First-principles data

Formula	Method	Valence band offset of BaTe with respect to Si [eV]	Conduction band offset of BaTe with respect to Si [eV]
Fm-3m BaTe(100)/Fd-3m Si(110) junction, lattice match 2	r2SCAN+rVV10 with HSE06 band edges	-1.21	-0.280